Computed values

We ran r2SCAN on Zn<sub>5</sub>AgY<sub>6</sub> (space group Cmmm, No. 65) and found that its σ<sub>abs</sub>/V for a small spherical nanoparticle in water at λ = 400–700 nm is 18 μm²/μm³ and its σ<sub>abs</sub>/V for a small spherical nanoparticle in water at λ = 700–1350 nm is 7.5 μm²/μm³. We ran r2SCAN on δ-Ni2Al3 (space group P-3m1) (at 300 K) and found that its phonon frequency below which 50% of the heat is carried is 101 cm-1 and its phonon frequency below which 90% of the heat is carried is 196 cm-1. When ZnRu<sub>2</sub>V (space group Cmcm, No. 63) is calculated with r2SCAN, the V 3d PDOS per atom integrated over occupied states is 3.8, the mean energy of the filled vanadium 3d states measured from the Fermi level is -2.52 eV, the Ru 4d PDOS per atom integrated over occupied states is 7.5, the mean energy of the filled ruthenium 4d states measured from the Fermi level is -2.52 eV, the Zn 3d PDOS per atom integrated over occupied states is 9.9 and the mean energy of the filled zinc 3d states measured from the Fermi level is -7.04 eV. When Ca2Zn3Ga (space group Cm) is calculated with r2SCAN, the spectral position of the reflectivity minimum is 670 nm and the reflectance at the dip minimum is 61 %. We ran HSE06 on TmDyCs<sub>2</sub>Se<sub>4</sub> (space group P2/m, No. 10) (remark: 4f levels left out) and found that its computed energy band gap is 2.56 eV. When the H–Hf complex (H<sub>i</sub>–Hf<sub>Ge</sub>) in quartz-type GeO<sub>2</sub> is calculated with PBE0 (remark: the host may rearrange around Hf_Ge–H_i(-1)), the (+1/-1) thermodynamic transition level above the valence band edge is 5.02 eV. We ran r2SCAN on a random alloy of Ba<sub>x</sub>Sr<sub>1−x</sub>Cu<sub>2</sub>O<sub>2</sub> (x = 0.375) (space group I4<sub>1</sub>/amd, No. 141) and found that its formation energy from the elements is -1.51 eV per atom. When CrSnMoO6 (space group P42nm) is calculated with r²SCAN+U, the electron DOS effective mass is 5.9 mₑ, the conduction-band effective DOS at 300 K is 3.6e+20 per cm³, the energy offset of the next same-spin conduction band is 0.00 eV, the energy of the opposite-spin conduction band minimum above the CBM is 0.83 eV, the hole effective mass m<sub>h</sub>* is 3.1 mₑ and the hole density-of-states effective mass is 5.2 mₑ. We ran r2SCAN on AgIrMg<sub>2</sub> (space group P4/mmm, No. 123) and found that its Bader volume averaged over Mg sites is 5.3 Å3, its Bader volume averaged over Ir sites is 29.8 Å3 and its Bader volume averaged over Ag sites is 23.4 Å3. We ran r2SCAN on La2Y3S4 (space group C2/m) and found that its cell volume per atom is 24.7 Å3/atom. When C20H16F2Ge (space group Cc) is calculated with r²SCAN+rVV10, the formation energy from the elements is -0.05 eV per atom. We ran r2SCAN on the (215) surface of TaW2Mo2 (space group I4/mmm) and found that its surface energy per unit area is 3.47 J m⁻².